We ran r2SCAN+SOC on SrAlGeF [P4/nmm] (remark: The undoped crystal's own electrons and holes change the coefficient by 10 μV/K or more up to 10²⁰ per cm³ at 300 K, up to 10²⁰ at 600 K and up to 10²¹ at 900 K, and the second set's often at heavier doping and lower temperature too. Those values hang on the overlap, and on giving electrons and holes the same relaxation time. r2SCAN can close a real gap. HSE06 gives these bands no gap) and found that its undoped Seebeck coefficient (300 K) is 43 μV/K, its undoped Seebeck coefficient (600 K) is 53 μV/K and its undoped Seebeck coefficient (900 K) is 46 μV/K.
We ran r2SCAN+SOC on Sb2TeS5 [Cmcm] (remark: The undoped crystal's own electrons and holes change the coefficient by 10 μV/K or more up to 10¹⁹ per cm³ at 600 K and up to 10²⁰ at 900 K, and the second set's often at heavier doping and lower temperature too. Those values, of which some even have their sign reversed, hang on the gap, and on giving electrons and holes the same relaxation time. r2SCAN usually makes a gap too narrow) and found that its undoped Seebeck coefficient (a, 300 K) is -448 μV/K, its undoped Seebeck coefficient (a, 600 K) is -290 μV/K, its undoped Seebeck coefficient (a, 900 K) is -239 μV/K, its undoped Seebeck coefficient (b, 300 K) is 677 μV/K, its undoped Seebeck coefficient (b, 600 K) is 474 μV/K and its undoped Seebeck coefficient (b, 900 K) is 392 μV/K.
We ran r2SCAN+SOC on CdZnSe2 [R3m] and found that its undoped Seebeck coefficient (a, 600 K) is -634 μV/K, its undoped Seebeck coefficient (a, 900 K) is -428 μV/K, its undoped Seebeck coefficient (c, 600 K) is -858 μV/K and its undoped Seebeck coefficient (c, 900 K) is -570 μV/K.
We ran r2SCAN+SOC on TmMgSn [I4/mmm] (remark: The undoped crystal's own electrons and holes change the coefficient by 10 μV/K or more up to 10²⁰ per cm³ at 300 K, up to 10²¹ at 600 K and up to 10²¹ at 900 K, and the second set's often at heavier doping and lower temperature too. Those values hang on the overlap, and on giving electrons and holes the same relaxation time. r2SCAN can close a real gap. In the DFT code and without spin-orbit coupling, HSE06 gives these bands no gap) and found that its undoped Seebeck coefficient (a, 300 K) is 7 μV/K, its undoped Seebeck coefficient (a, 600 K) is 6 μV/K, its undoped Seebeck coefficient (a, 900 K) is 6 μV/K, its undoped Seebeck coefficient (c, 300 K) is -2 μV/K, its undoped Seebeck coefficient (c, 600 K) is -8 μV/K and its undoped Seebeck coefficient (c, 900 K) is -13 μV/K.
When Rb2SiAs2 [Ibam] is calculated with HSE06+SOC, the undoped Seebeck coefficient (a, 900 K) is -678 μV/K, the undoped Seebeck coefficient (b, 900 K) is 219 μV/K and the undoped Seebeck coefficient (c, 900 K) is -109 μV/K.
We ran r2SCAN+SOC on YAgSn2Se4 [P2/m] (remark: The undoped crystal's own electrons and holes change the coefficient by 10 μV/K or more up to 10¹⁸ per cm³ at 600 K and up to 10¹⁹ at 900 K, and the second set's often at heavier doping and lower temperature too. Those values hang on the gap, and on giving electrons and holes the same relaxation time. r2SCAN usually makes a gap too narrow. HSE06 gives these bands a gap of 0.90 eV) and found that its undoped Seebeck coefficient (600 K) is 111 μV/K and its undoped Seebeck coefficient (900 K) is 92 μV/K.
When K2PdBr4 [P4/mmm] is calculated with r2SCAN+SOC (remark: The undoped crystal's own electrons and holes change the coefficient by 10 μV/K or more up to 10¹⁸ per cm³ at 900 K, and the second set's often at heavier doping and lower temperature too. Those values hang on the gap, and on giving electrons and holes the same relaxation time. r2SCAN usually makes a gap too narrow. HSE06 gives these bands a gap of 2.42 eV), the undoped Seebeck coefficient (900 K) is -632 μV/K.
We ran r2SCAN+SOC on AsTe [P-3m1] (remark: The undoped crystal's own electrons and holes change the coefficient by 10 μV/K or more up to 10¹⁹ per cm³ at 300 K, up to 10²⁰ at 600 K and up to 10²⁰ at 900 K, and the second set's often at heavier doping and lower temperature too. Those values, of which some even have their sign reversed, hang on the overlap, and on giving electrons and holes the same relaxation time. r2SCAN can close a real gap) and found that its undoped Seebeck coefficient (300 K) is -38 μV/K.
When ScAgGe [P-62m] is calculated with HSE06+SOC, the undoped Seebeck coefficient (a, 300 K) is -15 μV/K, the undoped Seebeck coefficient (a, 600 K) is 11 μV/K, the undoped Seebeck coefficient (a, 900 K) is 29 μV/K, the undoped Seebeck coefficient (c, 300 K) is -25 μV/K, the undoped Seebeck coefficient (c, 600 K) is -19 μV/K and the undoped Seebeck coefficient (c, 900 K) is -6 μV/K.
We ran r2SCAN+SOC on ScAlSe3 [Ama2] and found that its undoped Seebeck coefficient (900 K) is 168 μV/K.
We ran HSE06+SOC on Sr2SnTe3 [Immm] and found that its undoped Seebeck coefficient (a, 900 K) is -336 μV/K, its undoped Seebeck coefficient (b, 900 K) is -403 μV/K and its undoped Seebeck coefficient (c, 900 K) is 616 μV/K.
When ScAsS3 [Pnma] is calculated with r2SCAN+SOC (remark: The undoped crystal's own electrons and holes change the coefficient by 10 μV/K or more up to 10¹⁸ per cm³ at 900 K, and the second set's often at heavier doping and lower temperature too. Those values hang on the gap, and on giving electrons and holes the same relaxation time. r2SCAN usually makes a gap too narrow. HSE06 gives these bands a gap of 1.58 eV), the undoped Seebeck coefficient (600 K) is -487 μV/K and the undoped Seebeck coefficient (900 K) is -380 μV/K.
When HgZnTe2 [Pmn2_1] is calculated with r2SCAN+SOC (remark: The undoped crystal's own electrons and holes change the coefficient by 10 μV/K or more up to 10¹⁸ per cm³ at 600 K and up to 10¹⁹ at 900 K, and the second set's often at heavier doping and lower temperature too. Those values, of which some even have their sign reversed, hang on the gap, and on giving electrons and holes the same relaxation time. r2SCAN usually makes a gap too narrow. HSE06 gives these bands a gap of 0.69 eV), the undoped Seebeck coefficient (a, 600 K) is -165 μV/K, the undoped Seebeck coefficient (a, 900 K) is -103 μV/K and the undoped Seebeck coefficient (b, 900 K) is -185 μV/K.
When As2SeS2 [P2_1/c] is calculated with HSE06+SOC, the undoped Seebeck coefficient (900 K) is -395 μV/K.
We ran r2SCAN+SOC on CoPS [Pbca] (remark: The undoped crystal's own electrons and holes change the coefficient by 10 μV/K or more up to 10¹⁸ per cm³ at 900 K, and the second set's often at heavier doping and lower temperature too. Those values hang on the gap, and on giving electrons and holes the same relaxation time. r2SCAN usually makes a gap too narrow. HSE06 gives these bands a gap of 1.88 eV) and found that its undoped Seebeck coefficient (600 K) is 403 μV/K and its undoped Seebeck coefficient (900 K) is 189 μV/K.
We ran r2SCAN+SOC on Ag2Ga2Te3Se [C2] (remark: The undoped crystal's own electrons and holes change the coefficient by 10 μV/K or more up to 10¹⁸ per cm³ at 900 K, and the second set's often at heavier doping and lower temperature too. Those values hang on the gap, and on giving electrons and holes the same relaxation time. r2SCAN usually makes a gap too narrow. HSE06 gives these bands a gap of 1.11 eV) and found that its undoped Seebeck coefficient (best conducting, 600 K) is -364 μV/K, its undoped Seebeck coefficient (best conducting, 900 K) is -271 μV/K, its undoped Seebeck coefficient (second, 600 K) is -391 μV/K, its undoped Seebeck coefficient (second, 900 K) is -252 μV/K, its undoped Seebeck coefficient (third, 600 K) is -402 μV/K and its undoped Seebeck coefficient (third, 900 K) is -269 μV/K.
When Cu2In2Se3S [C2] is calculated with r2SCAN+SOC (remark: The undoped crystal's own electrons and holes change the coefficient by 10 μV/K or more up to 10¹⁸ per cm³ at 300 K, up to 10¹⁹ at 600 K and up to 10²⁰ at 900 K, and the second set's often at heavier doping and lower temperature too. Those values, of which some even have their sign reversed, hang on the gap, and on giving electrons and holes the same relaxation time. r2SCAN usually makes a gap too narrow. HSE06 gives these bands a gap of 0.85 eV), the undoped Seebeck coefficient (third, 300 K) is -177 μV/K, the undoped Seebeck coefficient (third, 600 K) is -93 μV/K and the undoped Seebeck coefficient (third, 900 K) is -67 μV/K.
When Cu3ScS3 [R-3] is calculated with r2SCAN+SOC (remark: The undoped crystal's own electrons and holes change the coefficient by 10 μV/K or more up to 10¹⁸ per cm³ at 900 K, and the second set's often at heavier doping and lower temperature too. Those values hang on the gap, and on giving electrons and holes the same relaxation time. r2SCAN usually makes a gap too narrow. HSE06 gives these bands a gap of 1.95 eV), the undoped Seebeck coefficient (a, 600 K) is 416 μV/K, the undoped Seebeck coefficient (a, 900 K) is 344 μV/K, the undoped Seebeck coefficient (c, 600 K) is 28 μV/K and the undoped Seebeck coefficient (c, 900 K) is 143 μV/K.
We ran r2SCAN+SOC on Bi2In2Se5 [P-3m1] (remark: The undoped crystal's own electrons and holes change the coefficient by 10 μV/K or more up to 10²⁰ per cm³ at 300 K, up to 10²¹ at 600 K and up to 10²¹ at 900 K, and the second set's often at heavier doping and lower temperature too. Those values, of which some even have their sign reversed, hang on the overlap, and on giving electrons and holes the same relaxation time. r2SCAN can close a real gap. HSE06 gives these bands no gap) and found that its undoped Seebeck coefficient (a, 300 K) is 11 μV/K, its undoped Seebeck coefficient (a, 600 K) is 12 μV/K, its undoped Seebeck coefficient (a, 900 K) is 8 μV/K, its undoped Seebeck coefficient (c, 600 K) is -39 μV/K and its undoped Seebeck coefficient (c, 900 K) is -54 μV/K.
We ran r2SCAN+SOC on Mg2TaN3 [C2/m] and found that its undoped Seebeck coefficient (900 K) is -378 μV/K.
When Te2Se [P6_3mc] is calculated with HSE06+SOC, the undoped Seebeck coefficient (a, 300 K) is -228 μV/K, the undoped Seebeck coefficient (a, 600 K) is -133 μV/K, the undoped Seebeck coefficient (a, 900 K) is -102 μV/K, the undoped Seebeck coefficient (c, 300 K) is 209 μV/K, the undoped Seebeck coefficient (c, 600 K) is 153 μV/K and the undoped Seebeck coefficient (c, 900 K) is 123 μV/K.
When Cu2HgSnTeS3 [Cm] is calculated with r2SCAN+SOC (remark: The undoped crystal's own electrons and holes change the coefficient by 10 μV/K or more up to 10¹⁹ per cm³ at 300 K, up to 10²⁰ at 600 K and up to 10²⁰ at 900 K, and the second set's often at heavier doping and lower temperature too. Those values, of which some even have their sign reversed, hang on the gap, and on giving electrons and holes the same relaxation time. r2SCAN usually makes a gap too narrow. HSE06 gives these bands a gap of 0.51 eV), the undoped Seebeck coefficient (300 K) is -55 μV/K, the undoped Seebeck coefficient (600 K) is -65 μV/K and the undoped Seebeck coefficient (900 K) is -66 μV/K.
We ran HSE06+SOC on Ca3SbAs [Pmmn] and found that its undoped Seebeck coefficient (a, 600 K) is -737 μV/K, its undoped Seebeck coefficient (a, 900 K) is -493 μV/K, its undoped Seebeck coefficient (b, 600 K) is 787 μV/K, its undoped Seebeck coefficient (b, 900 K) is 555 μV/K, its undoped Seebeck coefficient (c, 600 K) is -810 μV/K and its undoped Seebeck coefficient (c, 900 K) is -720 μV/K.